Calculated properties

FeNaO$_{3}$ (No. 148) was studied in r2SCAN+U, where its effective mass of conduction electrons within the a–b plane equals 2.9 m₀. hemimorphite (Zn$_{4}$Si$_{2}$O$_{7}$(OH)$_{2}$·H$_{2}$O) was studied in G0W0 with the Bethe-Salpeter equation (from r2SCAN) (remark: estimated for the indirect exciton, with the direct one at 5.97 eV), where its computed optical gap E$_{opt}$ from G_0W_0 plus the Bethe-Salpeter equation equals 5.71 eV. NiCoV$_{2}$Nb$_{2}$ (No. 38) was studied in r²SCAN, where its total magnetic moment per atom equals 0.00 μB per atom. LaTlLi$_{2}$Br$_{6}$ (No. 146) was studied in r2SCAN+rVV10, where its distance to the convex hull equals 69 meV atom⁻¹, its cohesive energy of the solid equals 3.62 eV/atom, its density ρ equals 4.74 g/cm³ and its formation energy per atom including spin-orbit coupling equals -1.728 eV/atom.